Calculations on Sc6Si2BiSe3 (C2/m) with r2SCAN yield an electrons per atom (filled shells, Sc 3d) of 1.8, a band centre from the Fermi level (filled shells, Sc 3d) of -2.63 eV, an electrons per atom (filled shells, Si 3p) of 3.4, a band centre from the Fermi level (filled shells, Si 3p) of -1.97 eV, an electrons per atom (filled shells, Bi 6s) of 1.6 and a band centre from the Fermi level (filled shells, Bi 6s) of -11.43 eV.
With r2SCAN, we obtain for monoclinic Co5Ir (No. 12) a log moment slope with log volume of 0.46 and a hydrostatic bulk modulus of 213 GPa.
Calculations on UFe6Ga6 (Immm) with r2SCAN yield a states at the Fermi level of 0.62 per eV per atom.
Calculations on the (102) surface of Cu2ZnS6 (Pnnm) with r²SCAN+rVV10 yield a surface energy of 0.56 J/m².
Calculations on tetragonal Rb2MoI4Br2 (No. 139) with PBEsol yield a density of states within about 0.2 eV of the Fermi level of 0.548 states/eV per atom, a spin polarisation near the Fermi level of 99.87 % and a largest spin moment on one atom of 1.524 μB.
With r²SCAN with HSE06 band edges, we obtain for the Ca_Li defect in α-Li2O (under the most favorable growth conditions for the defect) a formation energy with Fermi level in mid gap of 2.00 eV.
Calculations on the Li_Cd defect in tetragonal BeCdGe2P4 (No. 82) with r²SCAN with HSE06 band edges yield a transition level above valence band (0/-1) of 0.04 eV and a transition level below conduction band (0/-1) of 1.68 eV.
With r2SCAN, we obtain for Ca2TiRuO6 (P21/c) a mean Bader charge (Ca) of 1.61 e, a mean Bader charge (Ti) of 2.29 e, a mean Bader charge (Ru) of 1.88 e and a mean Bader charge (O) of -1.23 e.